Computed values

According to r2SCAN+rVV10, ScSbS<sub>3</sub> (space group Pnma) has a conventional cell volume (20 atoms) of 459.4 Å³ and a volume per atom of 22.97 Å³.
According to MACE-MPA-0 (machine-learned potential), intermetallic Ti<sub>8</sub>NbVCo<sub>2</sub> (space group I4/mmm) has a conventional cell volume of 370.1 Å³ and a number of formula units Z of 2.
According to PET-OMat-S (machine-learned potential), intermetallic Zr<sub>3</sub>Ti<sub>3</sub>Sn<sub>2</sub>Pb (space group P-62m) has a conventional cell volume (9 atoms) of 192.2 Å³.
According to r2SCAN+rVV10, nickel vanadium silicide (Ni<sub>2</sub>VSi<sub>3</sub>) (space group P-4m2) has a conventional cell volume of 78.80 Å³ and a number of atoms in the cell of 6.
According to DFT-LDA, NbNaSeS (space group P-6m2) has a conventional cell volume (8 atoms) of 145.3 Å³ and a volume per atom of 18.16 Å³.
According to r2SCAN+D3(BJ)-ATM, intermetallic Zr<sub>2</sub>TiCu (space group P4/mmm) has a conventional cell volume of 73.96 Å³, a number of atoms in the cell of 4 and a volume per atom of 18.49 Å³.
According to DFT (r2SCAN), intermetallic Ta<sub>2</sub>Nb<sub>2</sub>Ru (space group R-3m) has a conventional cell volume (hexagonal axes, 15 atoms) of 253.9 Å³ and a volume per atom of 16.93 Å³.
At the DFT (PBE) level, magnesium manganese germanide (MgMnGe) (space group P4/nmm) shows a conventional cell volume of 115.9 Å³ and a number of formula units Z of 2.
According to r2SCAN+rVV10, Bi<sub>2</sub>I<sub>5</sub>Cl (space group P1) has a conventional cell volume of 331.7 Å³, a number of formula units Z of 1 and a volume per atom of 41.46 Å³.
At the r2SCAN+rVV10 level, gadolinium copper antimonide (Gd<sub>3</sub>Cu<sub>3</sub>Sb<sub>4</sub>) (space group I-43d) shows a conventional cell volume of 875.6 Å³, a number of formula units Z of 4 and a volume per atom of 21.89 Å³.
At the DFT (PBEsol) level, intermetallic TaMo<sub>3</sub> (space group P4/mmm) shows a conventional cell volume of 63.30 Å³, a number of atoms in the cell of 4 and a volume per atom of 15.83 Å³.
According to Tersoff (force field), SiO2 (space group C2) has a conventional cell volume of 449.7 Å³ and a number of formula units Z of 8.